With SevenNet-l3i5 (machine-learned potential), we obtain for tetragonal Ti2FeIrCo2Al2 in P-4m2 a C44 of 82.85 GPa, a polycrystalline Poisson's ratio ν (Hill average) of 0.352, a polycrystalline longitudinal sound velocity of 6.055 km s⁻¹, a S-wave velocity of the polycrystalline material of 2.893 km s⁻¹ and a Debye temperature (elastic) of 412.6 K.